Mo1 Ni1 [P4/nmm, #129] was studied in PET-OMat-S (machine-learned potential), where its unit-cell volume (Z = 2) equals 53.40 Å³.